Computed values

PBEsol predicts that Cd1 Cs1 Pr1 Se3 (space group Cmcm, No. 63) has a cell volume (24 atoms) of 766.5 Å³ and a volume per atom of 31.94 Å³.
r2SCAN gives Ir1 K2 O6 Ta1 (space group Fm3̄m, No. 225) a cell volume (Z = 4) of 489.2 Å³.
r2SCAN gives Ca3 O12 Ta2 Zr2 (space group P1̄, No. 2) a cell volume (Z = 2) of 493.6 Å³.
PBEsol gives L12 tantalum trialuminide a cell volume (Z = 1) of 62.56 Å³ and a volume per atom of 15.64 Å³.